Formula; Symmetry; Theory; Result
MoRh2Al3; P4/mmm; PET-OMAD-S (machine-learned potential); "unit-cell volume 82.05 Å³; number of formula units Z 1; volume per atom 13.68 Å³"
NbNiPt14; #123; DFT (r2SCAN); "unit-cell volume 242.4 Å³; number of atoms in the cell 16; volume per atom 15.15 Å³"
In4Al2NAs5; #6; DFT (r2SCAN); unit-cell volume (Z = 1) 288.8 Å³
La2CoGaO6; #148; r2SCAN+rVV10; unit-cell volume (hexagonal axes, Z = 3) 338.4 Å³
MgS; P42/mnm; DFT-PBEsol; "unit-cell volume 188.1 Å³; number of formula units Z 4; volume per atom 23.51 Å³"
Ti2MoRh; #225; DFT (r2SCAN); "unit-cell volume (16 atoms) 240.0 Å³; volume per atom 15.00 Å³"
HfCoGa5; #123; DFT-PBEsol; unit-cell volume (Z = 1) 108.5 Å³
CaAgGe; P-62m; rSCAN; unit-cell volume (9 atoms) 192.8 Å³
ThMn12; I-4m2; DFT (r2SCAN); "unit-cell volume 422.8 Å³; number of formula units Z 2; volume per atom 16.26 Å³"
Li4Pt2CdZn; P-4m2; DFT (r2SCAN); "unit-cell volume 117.2 Å³; number of formula units Z 1"
Pb2SeTe; #59; r2SCAN+SOC; unit-cell volume (8 atoms) 256.0 Å³
V4HfSiN2; #187; DFT (r2SCAN); "unit-cell volume 96.81 Å³; number of formula units Z 1; volume per atom 12.10 Å³"
Ti2Co3Al; #65; PET-OMat-S (machine-learned potential); "unit-cell volume 152.9 Å³; number of atoms in the cell 12"
Zr3Ti6CN2; #12; DFT-PBEsol; unit-cell volume (Z = 2) 358.6 Å³
vanadium monoxide; #129; hybrid DFT (HSE06); "unit-cell volume 34.50 Å³; number of formula units Z 2; volume per atom 8.625 Å³"
Pb3Sn3Se2Te4; #12; DFT-PBEsol; "unit-cell volume 734.0 Å³; number of formula units Z 2; volume per atom 30.58 Å³"